Q: What does DFT (r2SCAN) give for ZrNF (P21/c)?
A: The square root of the a-axis mean-square displacement of Zr at 298 K is 0.059 angstrom, the rms displacement u_rms of Zr along [010] at T = 298 K is 0.059 angstrom, the r.m.s. amplitude of thermal vibration of Zr along the c-axis at T = 298 K is 0.061 angstrom, the square root of the a-axis mean-square displacement of N at 298 K is 0.080 angstrom, the rms displacement u_rms of N along [010] at T = 298 K is 0.063 angstrom and the r.m.s. amplitude of thermal vibration of N along the c-axis at T = 298 K is 0.065 angstrom.

Q: What does DFT (r2SCAN) give for monoclinic Sc4Zn2Ga5 (P2/m)?
A: The σ_abs/V for a small spherical nanoparticle in water at λ = 400–700 nm is 15 μm²/μm³ and the σ_abs/V for a small spherical nanoparticle in water at λ = 700–1350 nm is 6.8 μm²/μm³.